compound; space group; functional; remark; total magnetic moment per formula unit [μB]
SrTb2O4; Pnma; r²SCAN; 4f moments left out; 0.00
Bi₂NiO₄; P4₂/mbc, tetragonal; r²SCAN; -; 0.00